Ga4 Ge2 Sr3 (C2/m, #12) / r²SCAN / number of 4p electrons per germanium atom in filled states: 3.3 / E_F-referenced center of mass of the occupied Ge 4p partial DOS: -2.85 eV
F4 Mg1 Sr1 (Cmc2₁, #36), S_F, 4a site, fractional coordinates 0, 0.08, 0.57, growth limit where the defect forms most readily / r2SCAN with HSE06 band edges (remark: further charges may be stable) / formation energy E_f of the defect with charge +3 for a Fermi level at the top of the valence band: -6.21 eV / formation energy E_f of the defect with charge +2 for a Fermi level at the top of the valence band: -3.65 eV / formation energy E_f of the defect with charge +1 for a Fermi level at the top of the valence band: -1.11 eV / formation energy E_f of the defect with charge 0 for a Fermi level at the top of the valence band: 2.51 eV / formation energy E_f of the defect with charge -1 for a Fermi level at the top of the valence band: 7.00 eV
Ag1 Ba1 Bi1 (P6₃/mmc, #194) / r2SCAN+rVV10 / sum of the elastic compliance constants s11 and s12 at 0 K: 9.13 1/TPa / S13 at 0 K: -3.93 1/TPa / S33 at 0 K: 24.2 1/TPa
Pt4 Si3 Ta1 Y2 (P4̄m2, #115) / r²SCAN / ⟨V_Bader⟩(Y): 14.8 Å^3 / ⟨V_Bader⟩(Ta): 14.4 Å^3 / ⟨V_Bader⟩(Pt): 24.0 Å^3 / ⟨V_Bader⟩(Si): 13.0 Å^3